Q: What does DFT-PBEsol give for the titanium manganese gallium carbide TiMnGaC (P6₃mc)?
A: The volume of the unit cell is 94.37 Å³ and the number of atoms in the cell is 8.

Task: estimate the PET-MAD-S 1.6 (machine-learned potential) result for the Mg-Rh-Au compound Mg₄RhAu (P2/m).
Answer: volume of the unit cell 105.0 Å³ and number of atoms in the cell 6

Q: What does HISS give for GaAl₃P₂Sb₂ (Amm2)?
A: The volume of the unit cell is 387.8 Å³ and the number of atoms in the cell is 16.

Task: estimate the PBE+U result for NaGdTiO4 (Pbcm).
Answer: volume of the unit cell 364.8 Å³ and number of atoms in the cell 28

Q: What does DFT-r2SCAN give for the hafnium zinc boride Hf₂ZnB₂ (Cmmm)?
A: The volume of the unit cell is 130.0 Å³, the number of formula units Z is 2 and the volume per atom is 13.00 Å³.

Q: What does DFT-r2SCAN give for Au2SiS2Se (Imm2) (remark: doubtful: it relaxed to a cell whose proportions differ from the given one's by over 8%)?
A: The volume of the unit cell is 274.1 Å³ and the number of formula units Z is 2.

Task: estimate the DFT-PBEsol result for the indium gallium antimonide InGaSb₂ (P3m1).
Answer: volume of the unit cell 126.3 Å³ and number of formula units Z 1

Task: estimate the DFT-r2SCAN result for the magnesium iridium gallium boride Mg₂Ir₅GaB₂ (P4/mbm).
Answer: volume of the unit cell 258.4 Å³, number of formula units Z 2 and volume per atom 12.92 Å³

Q: What does DFT-r2SCAN give for GaB₃₁N₃₂ (P-43m)?
A: The volume of the unit cell is 385.9 Å³ and the number of formula units Z is 1.

Task: estimate the r2SCAN+rVV10 result for ZnAlNOF6 (Imma).
Answer: volume of the unit cell (40 atoms) 485.6 Å³ and volume per atom 12.14 Å³

Q: What does rev-vdW-DF2 give for B₂NP (P-3m1)?
A: The volume of the unit cell (Z = 1) is 31.31 Å³.

Task: estimate the DFT-PBEsol result for the nickel gold germanide NiAuGe₂ (Pmn2₁).
Answer: volume of the unit cell 131.1 Å³ and number of formula units Z 2

Task: estimate the DFT (LDA) result for ZrO2 (P42/nmc).
Answer: volume of the unit cell (Z = 2) 64.60 Å³ and volume per atom 10.77 Å³

Task: estimate the MACE-MPA-0 (machine-learned potential) result for the La-Pt-Al compound LaPt₃Al₂ (Cmcm).
Answer: volume of the unit cell (24 atoms) 463.4 Å³

Q: What does DFT-r2SCAN give for the silver mercury indium sulfide AgHg₂InS₄ (I-42m)?
A: The volume of the unit cell (Z = 2) is 405.1 Å³.

Task: estimate the PET-OMAD-S (machine-learned potential) result for the hafnium zirconium oxide HfZr₃O₈ (I-42m).
Answer: volume of the unit cell 264.7 Å³ and number of formula units Z 2

Task: estimate the DFT (LDA) result for the iron gallium nitride Fe₃GaN (Pm-3m).
Answer: volume of the unit cell (5 atoms) 48.69 Å³

Q: What does PBE0 give for the Ce-Sn compound CeSn₃ (Pm-3m)?
A: The volume of the unit cell (4 atoms) is 106.7 Å³.

Task: estimate the DFT-r2SCAN result for the niobium carbide Nb₂C (P-3m1).
Answer: volume of the unit cell (3 atoms) 42.36 Å³

Q: What does DFT-PBE give for the barium strontium titanium oxide Ba₂SrTi₃O₉ (Cmmm)?
A: The volume of the unit cell (30 atoms) is 380.8 Å³.

Q: What does DFT-r2SCAN give for the Pt-Al compound Pt₅Al₆ (Immm)?
A: The volume of the unit cell (22 atoms) is 332.1 Å³.

Q: What does DFT-r2SCAN give for the calcium ruthenium hydride Ca₂RuH₆ (Fm-3m)?
A: The volume of the unit cell is 371.2 Å³, the number of formula units Z is 4 and the volume per atom is 10.31 Å³.

Task: estimate the r2SCAN+U result for Ca2MnSnO6 (P21/c).
Answer: volume of the unit cell 227.0 Å³ and number of atoms in the cell 20

Q: What does PET-OMat-S (machine-learned potential) give for the titanium cobalt silicide TiCoSi (P-62m)?
A: The volume of the unit cell (Z = 3) is 116.7 Å³.